r2SCAN gives Mg2Cu3Si (P63/mmc) an electron-phonon resistivity at 300 K of 7 micro-ohm cm.